First-principles data

According to r²SCAN, SrW5Ge3 (Pmm2) has a magnetic moment per formula unit of 0.00 μB.